According to r2SCAN+rVV10, UHfSnS6 (P-31c) has a total spin moment per formula unit of 0.00 μB.

At the PBE+D3(BJ) level, TiVTe4 (P2/m) shows a total spin moment per formula unit of 1.25 μB.

At the r2SCAN+rVV10 level, CdAu2SiTe4 (I-42m) shows a total spin moment per formula unit of 0.00 μB.

At the r²SCAN level, Nb5O7 (Pmm2) shows a total spin moment per formula unit of 0.00 μB.

According to r²SCAN, Ge3WN6 (P21/m) has a total spin moment per formula unit of 0.00 μB.

At the r²SCAN level, FeSiN2 (Pna21) shows a total spin moment per formula unit of 0.00 μB.

At the r²SCAN level, BaCr2SnS5 (P-1) (remark: the magnetic order is undecided) shows a total spin moment per formula unit of 3.00 μB.

According to r²SCAN, Ac2Hf3O9 (P-3c1) has a total spin moment per formula unit of 0.00 μB.